Calculated properties

[r2SCAN+rVV10] orthorhombic Hg₃CdTe₄ (space group Pmn2₁), (010) slab, terminated by HgCdTe₂ over Hg₂Te₂: mean in-plane tensile surface stress = 0.3 N/m
[r²SCAN] Sr2Ti2P2OF2 (space group I4/mmm): density of electronic states g(E) within roughly 0.2 eV on either side of the Fermi level = 0.377 states/eV per atom
[r²SCAN] orthorhombic YWN₂ (space group Pnma): yttrium electric field gradient (Vzz) = 2.48 ×10²¹ V/m², asymmetry parameter η of the Y EFG tensor = 0.79, tungsten electric field gradient (Vzz) = -15.9 ×10²¹ V/m², asymmetry parameter η of the W EFG tensor = 0.57
[LAK] trigonal TaWMo₂C₄ (space group P3m1), at 1.5 GPa: density of electronic states g(E) within roughly 0.2 eV on either side of the Fermi level = 0.316 states/eV per atom